First-principles data

We ran DFT-r2SCAN on Y₃Ga₃Ge [No. 44] and found that its elastic stiffness constant C11 is 169 GPa, its elastic stiffness constant C12 is 44.3 GPa, its elastic stiffness constant C13 is 35.6 GPa, its elastic stiffness constant C22 is 118 GPa, its elastic stiffness constant C23 is 41.4 GPa and its elastic stiffness constant C33 is 179 GPa.
When C₁₆H₁₄O₂ [No. 4] is calculated with r²SCAN+rVV10, the elastic stiffness constant C11 is 18.8 GPa, the elastic stiffness constant C12 is 8.6 GPa, the elastic stiffness constant C13 is 9.8 GPa, the elastic stiffness constant C22 is 14.6 GPa, the elastic stiffness constant C23 is 10.1 GPa and the elastic stiffness constant C33 is 19.6 GPa.
We ran DFT-r2SCAN on Sr₂Pt₃GaAl₄ [No. 115] and found that its elastic stiffness constant C11 is 130 GPa, its elastic stiffness constant C12 is 63.7 GPa, its elastic stiffness constant C13 is 85.9 GPa, its elastic stiffness constant C33 is 136 GPa, its elastic stiffness constant C44 is 28.1 GPa and its elastic stiffness constant C66 is 23.3 GPa.
When C₁₂H₂₄Br₂CaN₆O₇ [No. 5] is calculated with r²SCAN+rVV10, the elastic stiffness constant C11 is 36.2 GPa, the elastic stiffness constant C12 is 13.8 GPa, the elastic stiffness constant C13 is 14.0 GPa, the elastic stiffness constant C22 is 21.1 GPa, the elastic stiffness constant C23 is 15.6 GPa and the elastic stiffness constant C33 is 24.0 GPa.
We ran DFT-r2SCAN on Ge(PO₄)F [No. 62] and found that its elastic stiffness constant C44 is 42.8 GPa, its elastic stiffness constant C55 is 75.6 GPa and its elastic stiffness constant C66 is 59.5 GPa.
When Ca2WMoO6 [C2/m] is calculated with r²SCAN+U, the elastic stiffness constant C44 is 83.2 GPa, the elastic stiffness constant C55 is 97.2 GPa, the elastic stiffness constant C66 is 38.6 GPa, the elastic stiffness constant C15 is 39.8 GPa, the elastic stiffness constant C25 is -39.1 GPa and the elastic stiffness constant C35 is -32.9 GPa.
When C₁₃H₁₂Br₂N₄OPb [No. 2] is calculated with r²SCAN+rVV10, the elastic stiffness constant C45 is 1.9 GPa, the elastic stiffness constant C46 is 3.1 GPa and the elastic stiffness constant C56 is -3.1 GPa.
When La₂IrGa₂ [No. 12] is calculated with DFT-r2SCAN, the elastic stiffness constant C46 is -8.1 GPa.
When GaCr₃TiSe₈ [No. 160] is calculated with r²SCAN and PBEsol+U, the elastic stiffness constant C11 is 107 GPa, the elastic stiffness constant C12 is 36.6 GPa, the elastic stiffness constant C13 is 30.3 GPa, the elastic stiffness constant C33 is 106 GPa, the elastic stiffness constant C44 is 28.3 GPa and the elastic stiffness constant C14 is 6.6 GPa.
When Pd₂Ag₂Ga₇ [No. 12] is calculated with DFT-r2SCAN, the elastic stiffness constant C46 is -9.2 GPa.
We ran r²SCAN+rVV10 on GaBi [No. 129] and found that its elastic stiffness constant C11 is 64.6 GPa, its elastic stiffness constant C12 is 26.8 GPa, its elastic stiffness constant C13 is 27.3 GPa, its elastic stiffness constant C33 is 27.6 GPa, its elastic stiffness constant C44 is 10.0 GPa and its elastic stiffness constant C66 is 10.8 GPa.
When ZnIn2Te2Se2 [P1] is calculated with r²SCAN+rVV10, the elastic stiffness constant C45 is 0.0 GPa, the elastic stiffness constant C46 is 0.0 GPa and the elastic stiffness constant C56 is 0.6 GPa.
When Ba₅AuP₂O [No. 36] is calculated with r²SCAN+rVV10, the elastic stiffness constant C11 is 70.3 GPa, the elastic stiffness constant C12 is 32.3 GPa, the elastic stiffness constant C13 is 30.4 GPa, the elastic stiffness constant C22 is 53.4 GPa, the elastic stiffness constant C23 is 19.0 GPa and the elastic stiffness constant C33 is 40.6 GPa.
We ran DFT-r2SCAN on BaAsO₃ [No. 1] and found that its elastic stiffness constant C44 is 15.9 GPa, its elastic stiffness constant C55 is 18.2 GPa, its elastic stiffness constant C66 is 25.7 GPa, its elastic stiffness constant C14 is 5.7 GPa, its elastic stiffness constant C15 is 2.7 GPa and its elastic stiffness constant C16 is -11.7 GPa.
When SiSeS [No. 46] is calculated with r²SCAN+rVV10, the elastic stiffness constant C11 is 117 GPa, the elastic stiffness constant C12 is -0.9 GPa, the elastic stiffness constant C13 is 5.1 GPa, the elastic stiffness constant C22 is 14.5 GPa, the elastic stiffness constant C23 is 11.4 GPa and the elastic stiffness constant C33 is 13.9 GPa.
When LaRu₂SiAs [No. 107] is calculated with DFT-r2SCAN, the elastic stiffness constant C11 is 270 GPa, the elastic stiffness constant C12 is 111 GPa, the elastic stiffness constant C13 is 74.5 GPa, the elastic stiffness constant C33 is 155 GPa, the elastic stiffness constant C44 is 82.9 GPa and the elastic stiffness constant C66 is 119 GPa.